Formula, Space group, Functional, Remark, Result, expt.
Ba2Sr5Ca5, C2/m, r²SCAN, -, E above hull 42 meV atom⁻¹; energy of cohesion 1.92 eV atom⁻¹; volumetric mass density 2.42 g/cm³, -
Cs2LiPuCl6, Fm-3m, r2SCAN+rVV10, -, E above hull 0.0 meV atom⁻¹; energy of cohesion 3.89 eV atom⁻¹; volumetric mass density 4.17 g/cm³; energy of formation including the spin-orbit interaction -2.409 eV atom⁻¹, -
FeInGaO4, Imma, r2SCAN+U, -, E above hull 25 meV atom⁻¹; volumetric mass density 6.25 g/cm³, -
Na2CuPd2O6, C2/m, r²SCAN, -, E above hull 0.0 meV atom⁻¹; energy of cohesion 3.82 eV atom⁻¹; volumetric mass density 5.38 g/cm³, -
Fr2RbBr3, P-3m1, r2SCAN+rVV10, -, E above hull 42 meV atom⁻¹; volumetric mass density 4.59 g/cm³; energy of formation including the spin-orbit interaction -1.947 eV atom⁻¹, -
CuIn2PS2, I-4m2, r²SCAN, -, E above hull 16 meV atom⁻¹; energy of cohesion 3.53 eV atom⁻¹; volumetric mass density 4.73 g/cm³, -
Rb2ZnGeCl6, R-3, r2SCAN+rVV10, -, E above hull 40 meV atom⁻¹; energy of cohesion 3.18 eV atom⁻¹; volumetric mass density 3.36 g/cm³, -
Mn2FeAlO6, P1, r2SCAN+U, -, E above hull 50 meV atom⁻¹; volumetric mass density 4.88 g/cm³, -
NaMoO2(PO4), P21/c, r²SCAN, -, E above hull 0.0 meV atom⁻¹; energy of cohesion 5.30 eV atom⁻¹; volumetric mass density 3.55 g/cm³, -
C15H14BrN3O4, P21, r2SCAN+rVV10, -, E above hull 327 meV atom⁻¹; energy of cohesion 4.91 eV atom⁻¹; volumetric mass density 1.76 g/cm³, -
RbTiSe3, P-1, r2SCAN+rVV10, -, E above hull 12 meV atom⁻¹; energy of cohesion 4.04 eV atom⁻¹; volumetric mass density 4.22 g/cm³, -
Li2RhCl6, P21/c, r²SCAN, -, E above hull 50 meV atom⁻¹; energy of cohesion 3.09 eV atom⁻¹; volumetric mass density 2.80 g/cm³, -
alpha-KNO3, Pnma, r²SCAN, -, E above hull 0.0 meV atom⁻¹; energy of cohesion 3.89 eV atom⁻¹; volumetric mass density 2.16 g/cm³, "cohesive energy 1804.1 kJ/mol, or 3.7396 eV per atom (298 K), density 2.11 g/cm³ (saltpeter, 283.8 K)"
Sr11InP9, Iba2, r2SCAN+rVV10, -, E above hull 0.0 meV atom⁻¹; energy of cohesion 3.93 eV atom⁻¹; volumetric mass density 3.96 g/cm³, -
Tl2TmYS4, P2/m, r2SCAN+rVV10, 4f levels left out, E above hull 1 meV atom⁻¹; volumetric mass density 6.51 g/cm³; energy of formation including the spin-orbit interaction -1.705 eV atom⁻¹, -
Ra2La2Cu2Ti2O11, P4/mmm, r²SCAN, -, E above hull 0.0 meV atom⁻¹; energy of cohesion 6.02 eV atom⁻¹; volumetric mass density 7.43 g/cm³; energy of formation including the spin-orbit interaction -2.904 eV atom⁻¹, -
KNaZnTe2, C2/c, r2SCAN+rVV10, -, E above hull 50 meV atom⁻¹; energy of cohesion 2.65 eV atom⁻¹; volumetric mass density 3.81 g/cm³; energy of formation including the spin-orbit interaction -0.897 eV atom⁻¹, -
tetragonal SrZrO3, -, r²SCAN, -, E above hull 10 meV atom⁻¹; energy of cohesion 6.78 eV atom⁻¹; volumetric mass density 5.41 g/cm³, "density 5.3 g/cm³ (tetragonal perovskite, 1173 K, theoretical density)"
C14H15N5O4, P-1, r2SCAN+rVV10, -, E above hull 326 meV atom⁻¹; energy of cohesion 4.83 eV atom⁻¹; volumetric mass density 1.50 g/cm³, -
TmN, Fm-3m, r²SCAN, 4f levels left out, E above hull 0.0 meV atom⁻¹; volumetric mass density 11.11 g/cm³, "density 10.84 g/cm³ (cubic, theoretical (fully dense) density)"
NaCeS2, R-3m, r²SCAN, -, E above hull 0.0 meV atom⁻¹; energy of cohesion 4.83 eV atom⁻¹; volumetric mass density 3.79 g/cm³, -
Ga2UBr6, P21/c, r2SCAN+U, -, E above hull 98 meV atom⁻¹; volumetric mass density 4.53 g/cm³, -
GaC4N2H4Cl3, C2/c, r2SCAN+rVV10, -, E above hull 205 meV atom⁻¹; energy of cohesion 4.48 eV atom⁻¹; volumetric mass density 2.18 g/cm³, -
NaMnGe2Cl8, P-1, r2SCAN+U+rVV10, -, E above hull 129 meV atom⁻¹; volumetric mass density 2.79 g/cm³, -
CaSb2Te4, R-3m, r2SCAN+rVV10, -, E above hull 39 meV atom⁻¹; energy of cohesion 3.15 eV atom⁻¹; volumetric mass density 5.72 g/cm³; energy of formation including the spin-orbit interaction -0.593 eV atom⁻¹, -
CsIn5Br6, C2/m, r2SCAN+rVV10, -, E above hull 75 meV atom⁻¹; energy of cohesion 2.80 eV atom⁻¹; volumetric mass density 4.56 g/cm³, -
K2ZnMnCl6, R-3, r2SCAN+U, -, E above hull 37 meV atom⁻¹; volumetric mass density 2.82 g/cm³, -
Ca2NiCoN2, Pmmm, r²SCAN, -, E above hull 0.0 meV atom⁻¹; energy of cohesion 4.59 eV atom⁻¹; volumetric mass density 4.23 g/cm³, -
Eu2BiNbO6, C2/m, r²SCAN, -, E above hull 146 meV atom⁻¹; energy of cohesion 5.67 eV atom⁻¹; volumetric mass density 7.99 g/cm³; energy of formation including the spin-orbit interaction -2.613 eV atom⁻¹, -
LiYAsH, P4/nmm, r²SCAN, -, E above hull 35 meV atom⁻¹; energy of cohesion 3.83 eV atom⁻¹; volumetric mass density 4.60 g/cm³, -
K3NaCe3S8, R-3m, r2SCAN+rVV10, -, E above hull 76 meV atom⁻¹; energy of cohesion 4.59 eV atom⁻¹; volumetric mass density 3.26 g/cm³, -
K2YPuSe4, P2/m, r2SCAN+rVV10, -, E above hull 3 meV atom⁻¹; energy of cohesion 4.53 eV atom⁻¹; volumetric mass density 5.15 g/cm³; energy of formation including the spin-orbit interaction -1.935 eV atom⁻¹, -